Simulation summary

Compound	Space group	Method	Result
Ba3 O3 S2 Si1	R3m	r2SCAN+D3(BJ)	cell volume (hexagonal axes, 27 atoms) 626.2 Å³; volume per atom 23.19 Å³
Pb2SiO4	Imm2	r²SCAN	cell volume (Z = 2) 281.5 Å³; volume per atom 20.11 Å³
Al3 B3 N5 P1	P3m1	PET-OMat-S (machine-learned potential)	cell volume (Z = 1) 112.0 Å³
D03 TaW3	-	PET-OMat-S (machine-learned potential)	cell volume 265.3 Å³; number of atoms in the cell 16
CsCl-type NiZr	-	EAM (force field)	cell volume (2 atoms) 31.29 Å³
ordered ZnS0.5Se0.5	P-4m2	PBEsol	cell volume (4 atoms) 82.94 Å³
Ga3 Ir2 Mg3 Rh1	P-62m	r²SCAN	cell volume 139.2 Å³; number of formula units Z 1
Cl6 Cr1 Cs2 V1	P4_2/mcm	r2SCAN+U	cell volume (Z = 2) 526.6 Å³; volume per atom 26.33 Å³